Formula & Space group & Theory & Remark & Result \\
\hline
F$_6$PbPt & R-3, #148 & HSE12s & doubtful: it relaxed to a cell whose proportions differ from the given one's by over 8% & unit cell volume (hexagonal axes, Z = 3) 438.5 Å³ \\
NaAsSe2 & R-3m & PBEsol & - & volume of the unit cell (hexagonal axes) 271.5 Å³; number of atoms in the cell 12; volume per atom 22.62 Å³ \\
CrCuNi$_2$ & F222, #22 & MACE-MPA-0 (machine-learned potential) & - & unit-cell volume (Z = 4) 186.6 Å³; volume per atom 11.66 Å³ \\
NaPt2Se3 & R-3m & r2SCAN & - & unit cell volume (hexagonal axes, 36 atoms) 833.0 Å³ \\
PtAu2In4 & P-1 & r2SCAN & - & conventional cell volume (Z = 1) 157.4 Å³ \\
Ba2La2Nd2Mg3HfTa2O18 & P-1 & r2SCAN & - & volume of the unit cell 390.6 Å³; number of atoms in the cell 30; volume per atom 13.02 Å³ \\
NiSiTa & Pnma, #62 & PBE & - & cell volume (Z = 4) 162.1 Å³; volume per atom 13.51 Å³ \\
Hf$_3$OP$_3$Zr & Imma, #74 & PBEsol & - & cell volume V 514.0 Å³; number of formula units Z 4 \\
In2Ga5P3As4 & R3m & r2SCAN & - & cell volume V (hexagonal axes) 974.9 Å³; number of formula units Z 3 \\
RbK2PuI8 & P-1 & r²SCAN+U & - & conventional cell volume 526.9 Å³; number of formula units Z 1 \\
AsCaMnO$_5$ & C2/c, #15 & r2SCAN & - & conventional cell volume 382.4 Å³; number of formula units Z 4; volume per atom 11.95 Å³ \\
Ba3As & R-3m & PET-OMat-S (machine-learned potential) & - & unit-cell volume (hexagonal axes) 690.4 Å³; number of atoms in the cell 12 \\
A15 SiW$_3$ & - & PET-OMat-S (machine-learned potential) & - & unit cell volume (8 atoms) 121.1 Å³ \\
SSeZr & P-3m1, #164 & rev-vdW-DF2 & - & conventional cell volume 284.8 Å³; number of atoms in the cell 12 \\
Ag$_2$Mn$_2$O$_3$ & P4$_3$2$_1$2, #96 & PBE+U & - & unit-cell volume 447.7 Å³; number of atoms in the cell 28 \\
Ga7N2As5 & R3m & PBE & - & unit cell volume (hexagonal axes) 850.6 Å³; number of formula units Z 3 \\
Li4GeO4 & P-1 & PBEsol & - & unit cell volume 176.6 Å³; number of formula units Z 2 \\
Cd$_3$S$_4$Sr & P4/mmm, #123 & r²SCAN+D3(BJ) & - & unit-cell volume 174.5 Å³; number of atoms in the cell 8 \\
DyCo3B2 & P6/mmm & r2SCAN & - & cell volume V (Z = 1) 64.14 Å³; volume per atom 10.69 Å³ \\
As$_3$GaIn$_3$Sb & R3m, #160 & r2SCAN & - & cell volume V (hexagonal axes, 24 atoms) 686.1 Å³ \\
CrSe (chromium(II) selenide) & P6$_3$/mmc, #194 & LAK & - & cell volume V (Z = 2) 77.96 Å³ \\
SrNiTeO6 & P312 & r²SCAN+U & - & cell volume V 118.8 Å³; number of atoms in the cell 9 \\
AuCdKS$_2$ & P2/c, #13 & vdW-DF-C09 & - & conventional cell volume (Z = 2) 248.3 Å³ \\
ClF$_2$NaSn & P2$_1$/m, #11 & r2SCAN & - & cell volume V 189.6 Å³; number of formula units Z 2 \\
CdO$_6$TaV & Cm, #8 & optB88-vdW & - & unit cell volume (18 atoms) 228.9 Å³; volume per atom 12.71 Å³ \\
GeS$_2$Sc$_3$ & P-3m1, #164 & r2SCAN & - & volume of the unit cell (6 atoms) 113.5 Å³; volume per atom 18.91 Å³ \\
N$_2$O$_7$Ru & C2/m, #12 & r²SCAN+rVV10 & - & unit cell volume 256.8 Å³; number of atoms in the cell 20; volume per atom 12.84 Å³ \\
MoPt & Pmma, #51 & LDA & - & cell volume V 58.36 Å³; number of formula units Z 2; volume per atom 14.59 Å³ \\
chalcopyrite cadmium silicon arsenide & - & r2SCAN & - & unit-cell volume 383.1 Å³; number of formula units Z 4 \\
LiNaSe$_6$Ta$_2$ & Amm2, #38 & PET-OMat-S (machine-learned potential) & doubtful: it relaxed to a cell whose proportions differ from the given one's by over 8% & unit cell volume (20 atoms) 753.1 Å³ \\
AlLi$_4$Sr & P6/mmm, #191 & r2SCAN & - & conventional cell volume 143.5 Å³; number of formula units Z 1 \\
Bi$_4$S$_3$SeTe$_2$ & Pm, #6 & r²SCAN+D3(BJ) & - & unit-cell volume 293.9 Å³; number of atoms in the cell 10 \\